Calculated properties

MACE-MPA-0 (machine-learned potential) run on monoclinic Cu2P2S7 (space group C2/m, #12) (remark: doubtful: it relaxed to a cell whose proportions differ from the given one's by over 8%) finished: cell volume V = 473.3 Å³, number of atoms in the cell = 22, volume per atom = 21.51 Å³
PBE run on trigonal SrCd2Sb2 (space group P-3m1, #164) finished: cell volume V (5 atoms) = 157.5 Å³, volume per atom = 31.50 Å³
PBEsol run on trigonal Ti9Al3C2N (space group P-3m1, #164) finished: cell volume V (15 atoms) = 210.0 Å³, volume per atom = 14.00 Å³
MACE-MPA-0 (machine-learned potential) run on D03 Mg3Pr finished: cell volume V = 406.6 Å³, number of atoms in the cell = 16, volume per atom = 25.41 Å³
vdW-DF-C09 run on tetragonal YIrGa5 (space group P4/mmm, #123) finished: cell volume V (7 atoms) = 127.0 Å³, volume per atom = 18.14 Å³
rVV10 run on Bi2Se2Te (space group Cm) finished: cell volume V (Z = 2) = 318.9 Å³
r2SCAN run on KScSi2O6 (space group C2/c) finished: cell volume V = 482.8 Å³, number of formula units Z = 4, volume per atom = 12.07 Å³
PBE+D3(BJ) run on orthorhombic InB3N4 (space group Imm2, #44) finished: cell volume V (Z = 2) = 183.5 Å³